Computed values

Rb3Mn2F7 [I4/mmm]; r2SCAN+U; energy separation to the next valence band of the same spin: 0.00 eV
KLi2NpBr6 [No. 146]; r2SCAN+rVV10; energy separation to the next valence band of the same spin: 0.08 eV; absolute VBM↑–VBM↓ separation: 1.83 eV
HgCrF5 [No. 15]; r2SCAN+U; energy separation to the next valence band of the same spin: 0.06 eV
FeNb2O6 [No. 136]; r2SCAN+U; energy separation to the next valence band of the same spin: 0.00 eV
KPbCoCl5 [C2/c]; r2SCAN+U+rVV10; energy separation to the next valence band of the same spin: 0.11 eV
RbMnBr2Cl [R-3m]; r2SCAN+U+rVV10; energy separation to the next valence band of the same spin: 0.00 eV
GdTi2O5 [No. 55]; r2SCAN+U; energy separation to the next valence band of the same spin: 0.00 eV
Pd2HfF8 [No. 12]; r2SCAN meta-GGA; energy separation to the next valence band of the same spin: 0.01 eV
Na2Ag2PuSe4 [No. 12]; r2SCAN meta-GGA; energy separation to the next valence band of the same spin: 0.01 eV
Rb2Pu3TiO12 [No. 166]; r2SCAN meta-GGA; energy separation to the next valence band of the same spin: 0.01 eV
Ni2CoTeO6 [No. 146]; r2SCAN+U; energy separation to the next valence band of the same spin: 0.00 eV
MnScCl5 [No. 15]; r2SCAN+U+rVV10; energy separation to the next valence band of the same spin: 0.07 eV